DFT (r2SCAN) gives Ge₃Si (space group P4̄m2, #115) a ΔH_f of 0.01 eV atom⁻¹.